Simulation summary

According to DFT-HSE06, cubic Al1 Ba2 Na1 O4 [P2₁3] has a total magnetic moment of 0.00 μB/formula unit.
According to DFT-r2SCAN, monoclinic Ag2 O5 Pt1 Zr1 [C2/m] has a total magnetic moment of 0.00 μB/formula unit.